First-principles data

Compound; Method; Remark; Result
a-Si17.5Al10.2Zr7.4O65; r²SCAN+rVV10; "a learned potential made the glass; this method failed its lab check; its conductivities tend to be low"; 600 K thermal conductivity by the Allen-Feldman (AF) method 1.07 W/mK
amorphous Ge15Se67Te18; r²SCAN+rVV10; "a learned potential made the glass; this method failed its lab check; its conductivities tend to be low"; "100 K thermal conductivity by the Allen-Feldman (AF) method 0.117 W/mK; 150 K thermal conductivity by the Allen-Feldman (AF) method 0.122 W/mK; 200 K thermal conductivity by the Allen-Feldman (AF) method 0.124 W/mK; 250 K thermal conductivity by the Allen-Feldman (AF) method 0.125 W/mK; 400 K thermal conductivity by the Allen-Feldman (AF) method 0.126 W/mK; 500 K thermal conductivity by the Allen-Feldman (AF) method 0.127 W/mK"
a-La31.7Hf6.9O61.4; r²SCAN+rVV10; "a learned potential made the glass; this method failed its lab check; its conductivities tend to be low"; "100 K thermal conductivity by the Allen-Feldman (AF) method 0.441 W/mK; 150 K thermal conductivity by the Allen-Feldman (AF) method 0.570 W/mK; 200 K thermal conductivity by the Allen-Feldman (AF) method 0.653 W/mK; 250 K thermal conductivity by the Allen-Feldman (AF) method 0.706 W/mK; 400 K thermal conductivity by the Allen-Feldman (AF) method 0.781 W/mK; 500 K thermal conductivity by the Allen-Feldman (AF) method 0.802 W/mK"
a-SbSe (atomic ratio Sb:Se = 53:47); r²SCAN+rVV10; "a learned potential made the glass; this method failed its lab check; its conductivities tend to be low"; 600 K thermal conductivity by the Allen-Feldman (AF) method 0.179 W/mK
amorphous As13Te87; r²SCAN+rVV10; "a learned potential made the glass; this method failed its lab check; its conductivities tend to be low"; 600 K thermal conductivity by the Allen-Feldman (AF) method 0.144 W/mK
a-GeAsSeS (atomic ratio Ge:As:Se:S = 18:32:31:19); r²SCAN+rVV10; "a learned potential made the glass; this method failed its lab check; its conductivities tend to be low"; 600 K thermal conductivity by the Allen-Feldman (AF) method 0.162 W/mK
amorphous Al50Si50 oxynitride with 38% N; r²SCAN+rVV10; "a learned potential made the glass; this method failed its lab check; its conductivities tend to be low"; 600 K thermal conductivity by the Allen-Feldman (AF) method 1.57 W/mK
amorphous Si56C31H7O6 at 2.171 g/cm³; r²SCAN+rVV10; "a learned potential made the glass; this method failed its lab check; its conductivities tend to be low"; "100 K thermal conductivity by the Allen-Feldman (AF) method 0.319 W/mK; 150 K thermal conductivity by the Allen-Feldman (AF) method 0.465 W/mK; 200 K thermal conductivity by the Allen-Feldman (AF) method 0.560 W/mK; 250 K thermal conductivity by the Allen-Feldman (AF) method 0.623 W/mK; 400 K thermal conductivity by the Allen-Feldman (AF) method 0.716 W/mK; 500 K thermal conductivity by the Allen-Feldman (AF) method 0.744 W/mK"